DFT results

| Formula | Symmetry | System | Functional | Remark | Result |
|---|---|---|---|---|---|
| C14H8S2 | P21/c | - | mBEEF | doubtful | directional harmonic mean hole mass ⟨1/mh*⟩⁻¹ 5.431 m_e |
| B7NP6 | I-4m2, tetragonal | biaxial ε∥ = -1.5%, (001) plane | GFN1-xTB (tight binding) | - | directional harmonic mean hole mass ⟨1/mh*⟩⁻¹ 0.295 m_e; energy difference ΔE with respect to the unstrained lattice 5.767 meV per atom; mean in-plane normal stress in the tension-positive convention -5.699 GPa |
| SrPb2SnTe4 (strontium lead tin telluride) | P4/mmm, tetragonal | - | r²SCAN | - | directional harmonic mean hole mass ⟨1/mh*⟩⁻¹ 0.172 m_e |
| La2TeSeS | P2/m, monoclinic | - | SCAN+rVV10 | doubtful | directional harmonic mean hole mass ⟨1/mh*⟩⁻¹ 0.885 m_e |
| Al5P2As2Sb | I-4m2 | - | SOGGA | - | directional harmonic mean hole mass ⟨1/mh*⟩⁻¹ 0.382 m_e |
| PbMgS2 (lead magnesium sulfide) | P3m1, trigonal | - | r²SCAN | - | directional harmonic mean hole mass ⟨1/mh*⟩⁻¹ 0.660 m_e |
| PbGe2Si3N8 | R-3m | - | vdW-DF3-opt1 | - | directional harmonic mean hole mass ⟨1/mh*⟩⁻¹ 0.966 m_e |
| LiAlSe2 (lithium aluminum selenide) | Aem2, orthorhombic | - | SCAN | doubtful | directional harmonic mean hole mass ⟨1/mh*⟩⁻¹ 1.091 m_e |
| InSbSe | Cm, monoclinic | - | r2SCAN+rVV10 | - | directional harmonic mean hole mass ⟨1/mh*⟩⁻¹ 0.665 m_e |
| PbO (lead oxide) | Pmn2_1, orthorhombic | - | rev-vdW-DF2 | - | directional harmonic mean hole mass ⟨1/mh*⟩⁻¹ 2.804 m_e |
| In2Al3PAs4 | I-4m2 | - | GGA-PBEsol | - | directional harmonic mean hole mass ⟨1/mh*⟩⁻¹ 0.166 m_e; Voigt–Reuss–Hill shear modulus 34.30 GPa; aggregate Young's modulus Y (VRH) 88.08 GPa; C11 122.1 GPa; C12 31.04 GPa |
| KGdSeS | P2/m, monoclinic | - | LDA+U+SOC | - | directional harmonic mean hole mass ⟨1/mh*⟩⁻¹ 0.410 m_e; largest local magnetic moment (spin contribution) 6.833 μ_B; maximum absolute local orbital moment 0.013 μ_B |
| AgNbO3 | R-3 | - | r²SCAN | - | directional harmonic mean hole mass ⟨1/mh*⟩⁻¹ 2.282 m_e |
| Sb2OSSe | C2/m, monoclinic | - | HSE06+D3(BJ) | - | directional harmonic mean hole mass ⟨1/mh*⟩⁻¹ 0.611 m_e; Voigt–Reuss–Hill shear modulus 27.69 GPa; aggregate Young's modulus Y (VRH) 66.46 GPa; isotropic Poisson ratio (VRH) 0.200 |
| perovskite RbCaH3 | - | biaxial ε∥ = +1.6%, (001) plane | HSE03 | doubtful | directional harmonic mean hole mass ⟨1/mh*⟩⁻¹ 1.904 m_e |
| Ba2SeF2 | I4/mmm, tetragonal | - | GGA-PBEsol | doubtful | directional harmonic mean hole mass ⟨1/mh*⟩⁻¹ 1.034 m_e |
| Mg2AlGa3Te8 (magnesium aluminum gallium telluride) | C2, monoclinic | - | LDA | - | directional harmonic mean hole mass ⟨1/mh*⟩⁻¹ 0.315 m_e |
| Ca2CdZnSe4 | Amm2 | - | GGA-PBEsol | - | directional harmonic mean hole mass ⟨1/mh*⟩⁻¹ 1.452 m_e; Voigt–Reuss–Hill shear modulus 4.69 GPa; aggregate Young's modulus Y (VRH) 13.59 GPa; isotropic Poisson ratio (VRH) 0.448; aggregate compressional wave velocity VP 3.503 km s⁻¹ |
| Mo4Sn3PbO16 | R3 | - | GGA-PBEsol | - | directional harmonic mean hole mass ⟨1/mh*⟩⁻¹ 2.668 m_e; Voigt–Reuss–Hill shear modulus 14.79 GPa; aggregate Young's modulus Y (VRH) 35.81 GPa; highest zone-center phonon frequency of the computed cell 917.9 cm⁻¹; alloy formation enthalpy from the P213 parent compounds MoSnO4 and MoPbO4 -0.465 meV per atom; isotropic Poisson ratio (VRH) 0.210 |
| SrZrO2Te | P4mm, tetragonal | - | r²SCAN | doubtful | directional harmonic mean hole mass ⟨1/mh*⟩⁻¹ 0.801 m_e |
| C10H6Se2 | P-1, triclinic | under 0.5 GPa | r2SCAN+D3(BJ) | - | directional harmonic mean hole mass ⟨1/mh*⟩⁻¹ 1.860 m_e |
| K2TlCl3 (potassium thallium chloride) | Immm, orthorhombic | - | GGA-PBEsol | doubtful | directional harmonic mean hole mass ⟨1/mh*⟩⁻¹ 0.918 m_e |
| Mg2AsN3 | Cmc2_1, orthorhombic | - | MS-B86bl | - | directional harmonic mean hole mass ⟨1/mh*⟩⁻¹ 1.334 m_e |
| Ca2ScIO6 | R3 | - | GGA-PBEsol | doubtful | directional harmonic mean hole mass ⟨1/mh*⟩⁻¹ 1.337 m_e |